DFT-PBEsol predicts that Sc3ZnGa2 in P4/mmm has a lowest ω$_{opt}$(Γ) (< 0 if imaginary) of 108.0 1/cm, a phonon-limited in-plane resistivity ρ$_{ab}$ at 300 K of 23.41 μΩ-cm, a phonon-induced electrical resistivity in the c direction at 300 K of 42.65 μΩ-cm, a λ$_{ep}$ of 0.188 and a mean free path l$_e$ of conduction electrons at 300 K of 7.982 nm.

HSE06+D3 gives Bi$_2$OS$_2$ in No. 129 (applied [001]–[100] shear of +2.25%) a lowest ω$_{opt}$(Γ) (< 0 if imaginary) of 23.48 1/cm.

DFT-PBEsol predicts that BaPt4Cd in F-43m (+1% biaxial strain in the (001) plane) has a lowest ω$_{opt}$(Γ) (< 0 if imaginary) of 60.12 1/cm.

DFT-r2SCAN predicts that CrMn$_2$Ta$_2$Ti in No. 12 (constrained to the Ta$_2$CrMn$_2$Co lattice) has a lowest ω$_{opt}$(Γ) (< 0 if imaginary) of 162.3 1/cm.

DFT-HSE06 predicts that YRu2GeSi in I4mm has a lowest ω$_{opt}$(Γ) (< 0 if imaginary) of 129.7 1/cm.

vdW-DF-cx predicts that CsCdTlF4 in I4mm, #107 has a lowest ω$_{opt}$(Γ) (< 0 if imaginary) of -49.87 1/cm.

DFT-PBEsol predicts that barium metatantalate in No. 162 ((0001)-plane biaxial strain: -0.8%) has a lowest ω$_{opt}$(Γ) (< 0 if imaginary) of 33.56 1/cm, a Tr(κ$_L$)/3 at 300 K of 3.298 W m-1 K-1, a phonon thermal conductivity κ$_{ph}$ in the plane normal to c at 300 K of 3.968 W m-1 K-1, a κ$_L$,c(300 K) of 1.958 W m-1 K-1 and a mean κ$_{lat}$ of the monoisotopic crystal at T = 300 K of 3.301 W m-1 K-1.

DFT-PBEsol gives Pd2AuZn3 in P4/mmm a lowest ω$_{opt}$(Γ) (< 0 if imaginary) of 61.73 1/cm.

SevenNet-l3i5+D3(BJ) (machine-learned potential) gives B$_2$PSb in No. 160 a lowest ω$_{opt}$(Γ) (< 0 if imaginary) of 78.39 1/cm.

DFT-PBEsol gives β-gallium(III) oxide ((001)-plane biaxial strain: -4.5%) a lowest ω$_{opt}$(Γ) (< 0 if imaginary) of 98.73 1/cm, a Tr(κ$_L$)/3 at 300 K of 17.80 W m-1 K-1 and a mean κ$_{lat}$ of the monoisotopic crystal at T = 300 K of 18.01 W m-1 K-1. When unstrained Ga2O3 (β, C2/m) is measured, the thermal conductivity is 21 W/(m K).

Stillinger-Weber (force field) predicts that Cd$_3$Se$_7$Zn$_4$ in No. 160 ((0001)-plane biaxial strain: -1%) has a lowest ω$_{opt}$(Γ) (< 0 if imaginary) of 27.50 1/cm.

DFT-r2SCAN gives As$_4$GaIn$_4$P in No. 44 (uniaxially strained by -0.8% along [010]) a lowest ω$_{opt}$(Γ) (< 0 if imaginary) of 45.16 1/cm.

DFT-PBEsol predicts that BaCa$_3$Sr$_2$ in No. 123 has a lowest ω$_{opt}$(Γ) (< 0 if imaginary) of 52.99 1/cm.

PET-OMat-S (machine-learned potential) gives MgSe$_5$Sn$_2$Zn$_2$ in No. 160 a lowest ω$_{opt}$(Γ) (< 0 if imaginary) of -66.79 1/cm.

PET-OMAD-S (machine-learned potential) gives As$_3$Ba in No. 12 ((001)-plane biaxial strain: +1.6%) a lowest ω$_{opt}$(Γ) (< 0 if imaginary) of 44.51 1/cm.

DFT-PBEsol predicts that Cd$_2$HgS$_2$Te in No. 44 ((010)-plane biaxial strain: +1.5%) has a lowest ω$_{opt}$(Γ) (< 0 if imaginary) of 29.46 1/cm.

DFT-r2SCAN gives AgCoCu$_3$ in No. 160 a lowest ω$_{opt}$(Γ) (< 0 if imaginary) of 52.08 1/cm.

PET-OMat-S (machine-learned potential) predicts that AgAlHg$_2$O$_4$ in No. 121 has a lowest ω$_{opt}$(Γ) (< 0 if imaginary) of -37.38 1/cm.

rigid-ion Morse (force field) gives tetragonal CaTiO3 in I4/mcm (-0.75% uniaxial strain along [110]) a lowest ω$_{opt}$(Γ) (< 0 if imaginary) of -93.52 1/cm.

DFT-r2SCAN predicts that AgCd2AlTe4 in I-42m (at 1.5 GPa) has a lowest ω$_{opt}$(Γ) (< 0 if imaginary) of 29.20 1/cm, a ⟨ε$_∞$⟩ of 7.517 and a directionally averaged long-wavelength refractive index of 2.742.

MACE-MPA-0+D3(BJ) (machine-learned potential) gives Al$_2$S$_3$Te$_2$ in No. 12 a lowest ω$_{opt}$(Γ) (< 0 if imaginary) of -35.73 1/cm.

PET-MAD-S 1.6+D3(BJ) (machine-learned potential) predicts that I$_4$K$_3$Rb in No. 65 has a lowest ω$_{opt}$(Γ) (< 0 if imaginary) of 27.81 1/cm.

rVV10 gives Ag$_2$Te$_4$W in No. 121 a lowest ω$_{opt}$(Γ) (< 0 if imaginary) of 38.09 1/cm.

r2SCAN+rVV10 predicts that S$_2$Sb$_2$SnTe$_2$ in No. 160 (uniaxially strained by +1.6% along [1-100]) has a lowest ω$_{opt}$(Γ) (< 0 if imaginary) of 20.97 1/cm.

PET-OMAD-S (machine-learned potential) gives Ba$_2$CuIO$_2$ in No. 166 a lowest ω$_{opt}$(Γ) (< 0 if imaginary) of 38.66 1/cm, a Tr(κ$_L$)/3 at 300 K of 2.225 W m-1 K-1, a phonon thermal conductivity κ$_{ph}$ in the plane normal to c at 300 K of 2.416 W m-1 K-1, a κ$_L$,c(300 K) of 1.843 W m-1 K-1 and a mean κ$_{lat}$ of the monoisotopic crystal at T = 300 K of 2.230 W m-1 K-1.

DFT-r2SCAN gives Ga$_4$N$_5$Sc in No. 119 a lowest ω$_{opt}$(Γ) (< 0 if imaginary) of 117.4 1/cm, a Tr(κ$_L$)/3 at 300 K of 73.46 W m-1 K-1, a phonon thermal conductivity κ$_{ph}$ in the plane normal to c at 300 K of 90.50 W m-1 K-1 and a mean κ$_{lat}$ of the monoisotopic crystal at T = 300 K of 80.60 W m-1 K-1.

SevenNet-l3i5 (machine-learned potential) predicts that Ag$_2$KO$_3$PS in No. 8 has a lowest ω$_{opt}$(Γ) (< 0 if imaginary) of 15.25 1/cm.

DFT-r2SCAN gives Al$_5$Bi$_2$PSb$_2$ in No. 160 a lowest ω$_{opt}$(Γ) (< 0 if imaginary) of 30.78 1/cm.

DFT-PBEsol gives wurtzite MgTe in P63mc (+1.5% shear strain between [11-20] and [1-100]) a lowest ω$_{opt}$(Γ) (< 0 if imaginary) of 36.08 1/cm, a ⟨ε$_∞$⟩ of 5.598 and a directionally averaged long-wavelength refractive index of 2.366.

DFT-r2SCAN predicts that CuAlTe2 in I-42d (+3% biaxial strain in the (100) plane) has a lowest ω$_{opt}$(Γ) (< 0 if imaginary) of 62.80 1/cm.

MACE-MPA-0 (machine-learned potential) gives epsilon-Ag$_3$Sn ((001)-plane biaxial strain: -2%) a lowest ω$_{opt}$(Γ) (< 0 if imaginary) of 47.27 1/cm.

HISS gives anti-CdI2-type Ti2O in P-3m1 (+2% uniaxial strain along [1-100]) a lowest ω$_{opt}$(Γ) (< 0 if imaginary) of 193.3 1/cm.